DFT results

We ran r2SCAN meta-GGA on hexagonal LuAuSi (P-6m2, no. 187) and found that its cell volume V (Z = 2) is 114.8 Å³.
When trigonal YInN2 (P-3m1, no. 164) is calculated with revTPSS, the unit cell volume is 164.5 Å³ and the number of formula units Z is 3.
When orthorhombic LiNbO3 (Amm2, no. 38) is calculated with MACE-MPA-0 (machine-learned potential), the volume of the unit cell is 131.0 Å³ and the number of formula units Z is 2.
We ran PET-MAD-S 1.6 (machine-learned potential) on tetragonal CdZnSnSe4 (I-4, no. 82) and found that its volume of the conventional unit cell is 385.0 Å³ and its number of atoms in the cell is 14.
We ran PET-OMAD-S+D3(BJ) (machine-learned potential) on Sc2InYN4 (C2/m) and found that its unit cell volume (Z = 2) is 191.6 Å³ and its volume per atom is 11.97 Å³.
When monoclinic CHN5Te3 (Cc, no. 9) is calculated with r²SCAN+D3(BJ), the volume of the conventional unit cell is 684.2 Å³ and the number of atoms in the cell is 40.
When rhombohedral Ge7Si3 (R3m, no. 160) is calculated with Tersoff (force field), the cell volume V (hexagonal axes) is 654.2 Å³, the number of formula units Z is 3 and the volume per atom is 21.81 Å³.
When orthorhombic InAl2Ga2As5 (Imm2, no. 44) is calculated with GGA-PBEsol, the unit cell volume (20 atoms) is 474.5 Å³ and the volume per atom is 23.73 Å³.
We ran OFR2 on tetragonal BaAuInGe2 (I4mm, no. 107) and found that its cell volume (10 atoms) is 239.5 Å³.
When orthorhombic Ni6Al5Sn (Cmmm, no. 65) is calculated with GGA-PBEsol, the conventional cell volume is 295.6 Å³, the number of atoms in the cell is 24 and the volume per atom is 12.32 Å³.
When Nb2VSi2 (P4/mbm) is calculated with DFT-LDA, the cell volume (10 atoms) is 145.3 Å³.
When MgHfPt2As2 (I-42d) is calculated with PET-OMAD-S (machine-learned potential), the cell volume (24 atoms) is 456.2 Å³.
When tetragonal Co3NiGa2 (P4/mmm, no. 123) is calculated with r2SCAN meta-GGA, the cell volume is 69.90 Å³, the number of formula units Z is 1 and the volume per atom is 11.65 Å³.
We ran r²SCAN+rVV10 on MgAuInS2 (P21/m) and found that its conventional cell volume (80 atoms) is 1650 Å³.
When monoclinic Zr2VS4Se2 (Cm, no. 8) is calculated with r²SCAN+D3(BJ), the unit-cell volume is 390.5 Å³, the number of atoms in the cell is 18 and the volume per atom is 21.69 Å³.
When monoclinic NiCu (C2/m, no. 12) is calculated with PET-OMat-S (machine-learned potential), the volume of the conventional unit cell (8 atoms) is 89.50 Å³ and the volume per atom is 11.19 Å³.